Simulation summary

[HISS] CsAgAu2Se2 (C2/m): calculated E_gap = 2.52 eV
[r2SCAN] MnScC2 (#194): real part of the dielectric function at 633 nm = 9.6, imaginary part of the relative permittivity at 633 nm = 11
[r2SCAN] IrRh2Y4 (#166): ⟨V_Bader⟩(Y) = 16.4 Å^3, ⟨V_Bader⟩(Rh) = 32.5 Å^3, ⟨V_Bader⟩(Ir) = 27.5 Å^3
[HSE06] Pd2P (#36): formation energy from the elements = -0.58 eV per atom
[r2SCAN] NbW2B4 (Immm): elastic stiffness C44 = 254 GPa, elastic stiffness C55 = 238 GPa, elastic stiffness C66 = 264 GPa
[r2SCAN] Rb3AmP2O8 (#164): ⟨V_Bader⟩(Rb) = 25.5 Å^3, ⟨V_Bader⟩(Am) = 17.9 Å^3, ⟨V_Bader⟩(P) = 2.8 Å^3, ⟨V_Bader⟩(O) = 17.0 Å^3
[r2SCAN] IrMgB (#187): ρλ along the worst axis = 11.3 ×10⁻¹⁶ Ω m²
[r2SCAN+rVV10] La3NSe3 (#12): volume per atom = 27.2 Å3/atom
[optB88-vdW] VS2 (#186): electronic DOS in a window of about ±0.2 eV centered on the Fermi energy = 0.589 states/eV per atom, near-EF spin polarization = 4.05 %, max. atomic spin moment ms = 0.576 μB
[r2SCAN] NbHfAs2Te2 (#44): free-carrier plasma energy without interband screening = 3.68 eV, smallest eigenvalue of the unscreened plasma frequency tensor = 2.31 eV, energy of the lowest plasmon mode = 18.97 eV, absorptance averaged over the solar spectrum in the opaque limit = 54 %, visible transmittance T_vis at a film thickness of 10 nm = 27 %, hyperbolic bandwidth = 0.50 eV
[r2SCAN] CdIn4P4S (R3m): bulk modulus B = 66 GPa
[PBEsol] Ga2Pt4ScMg (#38): volume per atom = 15.9 Å3/atom
[r2SCAN] Ti3RhGe2 (Immm): hyperbolic bandwidth = 0.00 eV, average interband ε₂ between 800 and 2500 nm = 34
[r2SCAN] Pt2Mo-type MoNi2 (Immm): real part of the dielectric function at 633 nm = 8.7, imaginary part of the relative permittivity at 633 nm = 34
[r2SCAN] SnIn2ZnP4 (#121), neutral P monovacancy (V(P)), P-rich: ΔEf = 2.29 eV
[r2SCAN] VNb3C2As2 (#156): plasma energy ħω_p = 4.54 eV, Fermi velocity vF (rms) = 5.25 ×10⁵ m/s, ρλ = 13.0 ×10⁻¹⁶ Ω m², lowest plasma frequency ωp = 4.35 eV, ħω_p (max) = 4.88 eV, ρ × λ (best axis) = 11.8 ×10⁻¹⁶ Ω m²
[HSE06 with spin–orbit coupling] BaMg2Bi2 (P-3m1), holes: thermopower at 900 K for a doping level of 1e+18 cm⁻³ = 70 μV K⁻¹, thermopower at 900 K for a doping level of 1e+19 cm⁻³ = 300 μV K⁻¹, thermopower at 900 K for a doping level of 1e+20 cm⁻³ = 161 μV K⁻¹
[HSE06 with spin–orbit coupling] ZnYGe (#194), conduction-band electrons: thermopower at 600 K for a doping level of 1e+18 cm⁻³ = -13 μV K⁻¹, thermopower at 600 K for a doping level of 1e+19 cm⁻³ = -13 μV K⁻¹, thermopower at 600 K for a doping level of 1e+20 cm⁻³ = -13 μV K⁻¹
[r2SCAN] ZnLa4Ge3 (#25): saturation magnetic polarisation Js = 0.094 T, P(EF) = 27 %
[r2SCAN+U] NiC2O4 (P21/c): one-dimensional rms displacement of Ni atoms at 298 K = 0.081 Å, one-dimensional rms displacement of C atoms at 298 K = 0.076 Å, one-dimensional rms displacement of O atoms at 298 K = 0.088 Å
[HSE06] SnRhSb (#14): calculated E_gap = 0.00 eV
[r2SCAN+U with the gap of HSE06, with independent particles] V2Cu5O10 (#14): 193 nm k value of the film = 1.03, film refractive index at 193 nm = 2.21
[r2SCAN] Sc8AsSe4S3 (#166): N(EF) = 0.50 per eV per atom
[r2SCAN] Cs4SrMg3F12 (R-3m): volume per atom = 17.6 Å3/atom